compound & space group & functional & remark & result \\
\hline
Tb$_{4}$Ir$_{7}$Ge$_{6}$ & Im$\bar{3}$m, cubic & r²SCAN & - & unscreened plasma energy of the conduction electrons 2.47 eV; energy of the lowest-lying plasmon 17.37 eV; absorptance averaged over the solar spectrum in the opaque limit 53 %; daylight transmittance of a 10 nm film 16 %; average interband contribution to Im(ε) in the 800–2500 nm range 13 \\
ZrTi$_{2}$O$_{6}$ & P1, triclinic & r²SCAN & signs depend on the cell's orientation & electro-optic tensor element r$_{63}$ 2.90 pm/V; electro-optic tensor element r$_{41}$ 2.86 pm/V; electro-optic tensor element r$_{11}$ -1.32 pm/V; electro-optic tensor element r$_{21}$ -1.27 pm/V; electro-optic tensor element r$_{31}$ -1.04 pm/V; electro-optic tensor element r$_{33}$ -0.98 pm/V \\